Simulation summary

Formula; Symmetry; Method; Relaxation strain of the exfoliated layer [%]; Layer-to-layer distance in the crystal [Å]; Minimum interatomic separation between neighbouring layers [Å]
MnAgP2S6; C2, #5; r²SCAN+rVV10; 0.0; 6.50; 3.70
Co2NbSe3; P21/m; r²SCAN+rVV10; 0.0; 6.20; 3.64